| Formula | Space group | Functional | Result |
|---|---|---|---|
| Cu1 Sn1 Ti1 Zn1 | Pmmm | DFT (r2SCAN) | magnitude of the Cu quadrupole coupling constant 14.4 MHz; highest zero-field quadrupole resonance frequency of the Cu nuclei 7.44 MHz; main component V$_{zz}$ of the EFG tensor at Zn 4.14 ×10²¹ V/m²; η$_Q$(Zn) 0.75; magnitude of the Zn quadrupole coupling constant 12.2 MHz; highest zero-field quadrupole resonance frequency of the Zn nuclei 3.36 MHz |
| C$_{10}$H$_{14}$Cl$_2$F$_5$N$_3$Ti | C2/c | r2SCAN+rVV10 | magnitude of the Cl quadrupole coupling constant 13.0 MHz; highest zero-field quadrupole resonance frequency of the Cl nuclei 6.56 MHz |
| BaBe2Si2O7 | Pnma | DFT (r2SCAN) | magnitude of the Be quadrupole coupling constant 0.281 MHz; highest zero-field quadrupole resonance frequency of the Be nuclei 0.145 MHz; main component V$_{zz}$ of the EFG tensor at Si 2.41 ×10²¹ V/m²; η$_Q$(Si) 0.59 |
| Ba2Pd3ZnSn4 | P-4m2 | DFT (r2SCAN) | magnitude of the Zn quadrupole coupling constant 2.99 MHz; highest zero-field quadrupole resonance frequency of the Zn nuclei 0.897 MHz |
| In8 Mg1 Sr2 | P4/mmm | DFT (r2SCAN) | magnitude of the Mg quadrupole coupling constant 1.71 MHz; highest zero-field quadrupole resonance frequency of the Mg nuclei 0.512 MHz |
| Sb1 Se3 Tl2 | C2/m | r2SCAN+rVV10 | magnitude of the Sb quadrupole coupling constant 10.5 MHz; highest zero-field quadrupole resonance frequency of the Sb nuclei 3.15 MHz |
| Au4InSb | P2/c | DFT (r2SCAN) | magnitude of the Sb quadrupole coupling constant 95.0 MHz; highest zero-field quadrupole resonance frequency of the Sb nuclei 26.8 MHz |
| PtAlCrO6 | P42nm | DFT (r2SCAN) | magnitude of the Cr quadrupole coupling constant 22.6 MHz; highest zero-field quadrupole resonance frequency of the Cr nuclei 12.0 MHz |